r2SCAN+SOC run on alpha-Y2Si2O7 [P-1], holes (remark: The holes are so heavy that they may hop rather than move in bands, which the calculation assumes) finished: thermoelectric power (TEP) at room temperature with doping of 1e+18 per cubic centimetre = 710 μV/K, thermoelectric power (TEP) at room temperature with doping of 1e+19 per cubic centimetre = 512 μV/K, thermoelectric power (TEP) at room temperature with doping of 1e+20 per cubic centimetre = 313 μV/K, thermoelectric power (TEP) at room temperature with doping of 1e+21 per cubic centimetre = 111 μV/K
HSE06+SOC run on ZnSnO2 [C2/m], electrons finished: thermoelectric power (TEP) at room temperature with doping of 1e+18 per cubic centimetre = -473 μV/K, thermoelectric power (TEP) at room temperature with doping of 1e+19 per cubic centimetre = -278 μV/K, thermoelectric power (TEP) at room temperature with doping of 1e+20 per cubic centimetre = -106 μV/K
r2SCAN+SOC run on TlCdCl3 [Pnma], electrons finished: thermoelectric power (TEP) at room temperature with doping of 1e+18 per cubic centimetre = -543 μV/K, thermoelectric power (TEP) at room temperature with doping of 1e+19 per cubic centimetre = -344 μV/K, thermoelectric power (TEP) at room temperature with doping of 1e+20 per cubic centimetre = -148 μV/K, thermoelectric power (TEP) at room temperature with doping of 1e+21 per cubic centimetre = -24 μV/K
r2SCAN+SOC run on cotunnite HfO2 [Pnma], holes finished: thermoelectric power (TEP) at room temperature with doping of 1e+18 per cubic centimetre = 612 μV/K, thermoelectric power (TEP) at room temperature with doping of 1e+19 per cubic centimetre = 418 μV/K, thermoelectric power (TEP) at room temperature with doping of 1e+20 per cubic centimetre = 247 μV/K, thermoelectric power (TEP) at room temperature with doping of 1e+21 per cubic centimetre = 132 μV/K
r2SCAN+SOC run on Sr7H12Cl2 [P-6], electrons finished: thermoelectric power (TEP) at room temperature with doping of 1e+18 per cubic centimetre = -725 μV/K, thermoelectric power (TEP) at room temperature with doping of 1e+19 per cubic centimetre = -526 μV/K, thermoelectric power (TEP) at room temperature with doping of 1e+20 per cubic centimetre = -328 μV/K, thermoelectric power (TEP) at room temperature with doping of 1e+21 per cubic centimetre = -131 μV/K
HSE06+SOC run on alpha-AuSe [C2/m], holes finished: thermoelectric power (TEP) at room temperature with doping of 1e+18 per cubic centimetre = -17 μV/K, thermoelectric power (TEP) at room temperature with doping of 1e+19 per cubic centimetre = -17 μV/K, thermoelectric power (TEP) at room temperature with doping of 1e+20 per cubic centimetre = -16 μV/K, thermoelectric power (TEP) at room temperature with doping of 1e+21 per cubic centimetre = 16 μV/K
r2SCAN+SOC run on InGa2AlS6 [C2/c], holes finished: thermoelectric power (TEP) at room temperature with doping of 1e+18 per cubic centimetre = 674 μV/K, thermoelectric power (TEP) at room temperature with doping of 1e+19 per cubic centimetre = 476 μV/K, thermoelectric power (TEP) at room temperature with doping of 1e+20 per cubic centimetre = 281 μV/K, thermoelectric power (TEP) at room temperature with doping of 1e+21 per cubic centimetre = 100 μV/K
r2SCAN+SOC run on Sr3Ge2N2 [P21/m], holes (remark: The undoped crystal's own electrons and holes change the coefficient by 10 μV/K or more up to 10²¹ per cm³ at 300 K, up to 10²¹ at 600 K and up to 10²¹ at 900 K, and the second set's often at heavier doping and lower temperature too. Those values, of which some even have their sign reversed, hang on the overlap, and on giving electrons and holes the same relaxation time. r2SCAN can close a real gap. HSE06 gives these bands no gap) finished: thermoelectric power (TEP) at room temperature with doping of 1e+18 per cubic centimetre = -3 μV/K, thermoelectric power (TEP) at room temperature with doping of 1e+19 per cubic centimetre = -3 μV/K, thermoelectric power (TEP) at room temperature with doping of 1e+20 per cubic centimetre = -3 μV/K, thermoelectric power (TEP) at room temperature with doping of 1e+21 per cubic centimetre = -6 μV/K
HSE06+SOC run on CsIO3 [R3m], electrons finished: thermoelectric power (TEP) at room temperature with doping of 1e+18 per cubic centimetre = -444 μV/K, thermoelectric power (TEP) at room temperature with doping of 1e+19 per cubic centimetre = -249 μV/K, thermoelectric power (TEP) at room temperature with doping of 1e+20 per cubic centimetre = -86 μV/K, thermoelectric power (TEP) at room temperature with doping of 1e+21 per cubic centimetre = -32 μV/K
HSE06+SOC run on Al4CO4 [Cmc21], electrons finished: thermoelectric power (TEP) at room temperature with doping of 1e+18 per cubic centimetre = -374 μV/K, thermoelectric power (TEP) at room temperature with doping of 1e+19 per cubic centimetre = -186 μV/K, thermoelectric power (TEP) at room temperature with doping of 1e+20 per cubic centimetre = -55 μV/K
HSE06+SOC run on CdBeTe2 [Pmn21], electrons finished: thermoelectric power (TEP) at room temperature with doping of 1e+18 per cubic centimetre = -402 μV/K, thermoelectric power (TEP) at room temperature with doping of 1e+19 per cubic centimetre = -212 μV/K, thermoelectric power (TEP) at room temperature with doping of 1e+20 per cubic centimetre = -75 μV/K, thermoelectric power (TEP) at room temperature with doping of 1e+21 per cubic centimetre = -43 μV/K
r2SCAN+SOC run on Cu3AsS4 [Pmn21], electrons (remark: The undoped crystal's own electrons and holes change the coefficient by 10 μV/K or more up to 10¹⁸ per cm³ at 300 K, up to 10¹⁹ at 600 K and up to 10²⁰ at 900 K, and the second set's often at heavier doping and lower temperature too. Those values hang on the gap, and on giving electrons and holes the same relaxation time. r2SCAN usually makes a gap too narrow. HSE06 gives these bands a gap of 0.94 eV) finished: thermoelectric power (TEP) at room temperature with doping of 1e+18 per cubic centimetre = -262 μV/K, thermoelectric power (TEP) at room temperature with doping of 1e+19 per cubic centimetre = -179 μV/K, thermoelectric power (TEP) at room temperature with doping of 1e+20 per cubic centimetre = -121 μV/K, thermoelectric power (TEP) at room temperature with doping of 1e+21 per cubic centimetre = -58 μV/K
r2SCAN+SOC run on La3ONS2 [C2/m], electrons finished: thermoelectric power (TEP) at room temperature with doping of 1e+18 per cubic centimetre = -537 μV/K, thermoelectric power (TEP) at room temperature with doping of 1e+19 per cubic centimetre = -341 μV/K, thermoelectric power (TEP) at room temperature with doping of 1e+20 per cubic centimetre = -163 μV/K, thermoelectric power (TEP) at room temperature with doping of 1e+21 per cubic centimetre = -54 μV/K
r2SCAN+SOC run on Mg2ZnO3 [Cmc21], holes finished: thermoelectric power (TEP) at room temperature with doping of 1e+18 per cubic centimetre = 687 μV/K, thermoelectric power (TEP) at room temperature with doping of 1e+19 per cubic centimetre = 489 μV/K, thermoelectric power (TEP) at room temperature with doping of 1e+20 per cubic centimetre = 300 μV/K, thermoelectric power (TEP) at room temperature with doping of 1e+21 per cubic centimetre = 162 μV/K
HSE06+SOC run on Cu3PSe3S [Cm], holes finished: thermoelectric power (TEP) at room temperature with doping of 1e+18 per cubic centimetre = 447 μV/K, thermoelectric power (TEP) at room temperature with doping of 1e+19 per cubic centimetre = 260 μV/K, thermoelectric power (TEP) at room temperature with doping of 1e+20 per cubic centimetre = 126 μV/K, thermoelectric power (TEP) at room temperature with doping of 1e+21 per cubic centimetre = 62 μV/K
r2SCAN+SOC run on CuZn2AlSe4 [I-42m], holes finished: thermoelectric power (TEP) at room temperature with doping of 1e+18 per cubic centimetre = 514 μV/K, thermoelectric power (TEP) at room temperature with doping of 1e+19 per cubic centimetre = 324 μV/K, thermoelectric power (TEP) at room temperature with doping of 1e+20 per cubic centimetre = 174 μV/K, thermoelectric power (TEP) at room temperature with doping of 1e+21 per cubic centimetre = 86 μV/K
HSE06+SOC run on Ca2Ag3AsO6 [C2/m], electrons finished: thermoelectric power (TEP) at room temperature with doping of 1e+18 per cubic centimetre = -411 μV/K, thermoelectric power (TEP) at room temperature with doping of 1e+19 per cubic centimetre = -220 μV/K, thermoelectric power (TEP) at room temperature with doping of 1e+20 per cubic centimetre = -73 μV/K
r2SCAN+SOC run on MgGa2SnAs4 [I-42m], holes (remark: The undoped crystal's own electrons and holes change the coefficient by 10 μV/K or more up to 10¹⁸ per cm³ at 900 K, and the second set's often at heavier doping and lower temperature too. Those values hang on the gap, and on giving electrons and holes the same relaxation time. r2SCAN usually makes a gap too narrow. HSE06 gives these bands a gap of 1.10 eV) finished: thermoelectric power (TEP) at room temperature with doping of 1e+18 per cubic centimetre = 456 μV/K, thermoelectric power (TEP) at room temperature with doping of 1e+19 per cubic centimetre = 268 μV/K, thermoelectric power (TEP) at room temperature with doping of 1e+20 per cubic centimetre = 116 μV/K, thermoelectric power (TEP) at room temperature with doping of 1e+21 per cubic centimetre = 45 μV/K
r2SCAN+SOC run on Zn2SnO4 [P4122], electrons finished: thermoelectric power (TEP) at room temperature with doping of 1e+18 per cubic centimetre = -313 μV/K, thermoelectric power (TEP) at room temperature with doping of 1e+19 per cubic centimetre = -135 μV/K, thermoelectric power (TEP) at room temperature with doping of 1e+20 per cubic centimetre = -36 μV/K
HSE06+SOC run on Y2Ru3Ge5 [Ibam], electrons finished: thermoelectric power (TEP) at room temperature with doping of 1e+18 per cubic centimetre = -2 μV/K, thermoelectric power (TEP) at room temperature with doping of 1e+19 per cubic centimetre = -3 μV/K, thermoelectric power (TEP) at room temperature with doping of 1e+20 per cubic centimetre = -18 μV/K, thermoelectric power (TEP) at room temperature with doping of 1e+21 per cubic centimetre = -12 μV/K
r2SCAN+SOC run on SrCu2GeS4 [P3221], electrons finished: thermoelectric power (TEP) at room temperature with doping of 1e+18 per cubic centimetre = -513 μV/K, thermoelectric power (TEP) at room temperature with doping of 1e+19 per cubic centimetre = -317 μV/K, thermoelectric power (TEP) at room temperature with doping of 1e+20 per cubic centimetre = -140 μV/K, thermoelectric power (TEP) at room temperature with doping of 1e+21 per cubic centimetre = -36 μV/K
r2SCAN+SOC run on t-Se, electrons (remark: The undoped crystal's own electrons and holes change the coefficient by 10 μV/K or more up to 10¹⁸ per cm³ at 900 K, and the second set's often at heavier doping and lower temperature too. Those values hang on the gap, and on giving electrons and holes the same relaxation time. r2SCAN usually makes a gap too narrow. HSE06 gives these bands a gap of 1.54 eV) finished: thermoelectric power (TEP) at room temperature with doping of 1e+18 per cubic centimetre = -371 μV/K, thermoelectric power (TEP) at room temperature with doping of 1e+19 per cubic centimetre = -185 μV/K, thermoelectric power (TEP) at room temperature with doping of 1e+20 per cubic centimetre = -63 μV/K, thermoelectric power (TEP) at room temperature with doping of 1e+21 per cubic centimetre = -48 μV/K
HSE06 run on NaTbS2 [R-3m], holes finished: thermoelectric power (TEP) at room temperature with doping of 1e+18 per cubic centimetre = 600 μV/K, thermoelectric power (TEP) at room temperature with doping of 1e+19 per cubic centimetre = 404 μV/K, thermoelectric power (TEP) at room temperature with doping of 1e+20 per cubic centimetre = 224 μV/K, thermoelectric power (TEP) at room temperature with doping of 1e+21 per cubic centimetre = 94 μV/K
HSE06+SOC run on CaS2O7 [P-1], holes (remark: The holes are so heavy that they may hop rather than move in bands, which the calculation assumes) finished: thermoelectric power (TEP) at room temperature with doping of 1e+18 per cubic centimetre = 747 μV/K, thermoelectric power (TEP) at room temperature with doping of 1e+19 per cubic centimetre = 548 μV/K, thermoelectric power (TEP) at room temperature with doping of 1e+20 per cubic centimetre = 350 μV/K, thermoelectric power (TEP) at room temperature with doping of 1e+21 per cubic centimetre = 148 μV/K
r2SCAN+SOC run on Mg3Ga2S6 [R3], electrons finished: thermoelectric power (TEP) at room temperature with doping of 1e+18 per cubic centimetre = -368 μV/K, thermoelectric power (TEP) at room temperature with doping of 1e+19 per cubic centimetre = -182 μV/K, thermoelectric power (TEP) at room temperature with doping of 1e+20 per cubic centimetre = -55 μV/K
r2SCAN+SOC run on BaZrN2 [P4/nmm], electrons finished: thermoelectric power (TEP) at room temperature with doping of 1e+18 per cubic centimetre = -458 μV/K, thermoelectric power (TEP) at room temperature with doping of 1e+19 per cubic centimetre = -260 μV/K, thermoelectric power (TEP) at room temperature with doping of 1e+20 per cubic centimetre = -76 μV/K
r2SCAN+SOC run on InS [P63/mmc], electrons finished: thermoelectric power (TEP) at room temperature with doping of 1e+18 per cubic centimetre = -279 μV/K, thermoelectric power (TEP) at room temperature with doping of 1e+19 per cubic centimetre = -111 μV/K, thermoelectric power (TEP) at room temperature with doping of 1e+20 per cubic centimetre = -33 μV/K
r2SCAN+SOC run on Sr3WO6 [P21/c], holes (remark: The holes are so heavy that they may hop rather than move in bands, which the calculation assumes) finished: thermoelectric power (TEP) at room temperature with doping of 1e+18 per cubic centimetre = 774 μV/K, thermoelectric power (TEP) at room temperature with doping of 1e+19 per cubic centimetre = 576 μV/K, thermoelectric power (TEP) at room temperature with doping of 1e+20 per cubic centimetre = 377 μV/K, thermoelectric power (TEP) at room temperature with doping of 1e+21 per cubic centimetre = 178 μV/K
HSE06+SOC run on C4H6N11NaO2 [C2/c], holes finished: thermoelectric power (TEP) at room temperature with doping of 1e+18 per cubic centimetre = 628 μV/K, thermoelectric power (TEP) at room temperature with doping of 1e+19 per cubic centimetre = 430 μV/K, thermoelectric power (TEP) at room temperature with doping of 1e+20 per cubic centimetre = 238 μV/K, thermoelectric power (TEP) at room temperature with doping of 1e+21 per cubic centimetre = 72 μV/K
HSE06+SOC run on Ag2InAlO4 [P-3m1], electrons finished: thermoelectric power (TEP) at room temperature with doping of 1e+18 per cubic centimetre = -377 μV/K, thermoelectric power (TEP) at room temperature with doping of 1e+19 per cubic centimetre = -190 μV/K, thermoelectric power (TEP) at room temperature with doping of 1e+20 per cubic centimetre = -57 μV/K
HSE06+SOC run on Ti(CO3)2 [P21/c], electrons finished: thermoelectric power (TEP) at room temperature with doping of 1e+18 per cubic centimetre = -487 μV/K, thermoelectric power (TEP) at room temperature with doping of 1e+19 per cubic centimetre = -292 μV/K, thermoelectric power (TEP) at room temperature with doping of 1e+20 per cubic centimetre = -119 μV/K
HSE06+SOC run on Ga4BiAs3 [Amm2], electrons finished: thermoelectric power (TEP) at room temperature with doping of 1e+18 per cubic centimetre = -54 μV/K, thermoelectric power (TEP) at room temperature with doping of 1e+19 per cubic centimetre = -111 μV/K, thermoelectric power (TEP) at room temperature with doping of 1e+20 per cubic centimetre = -39 μV/K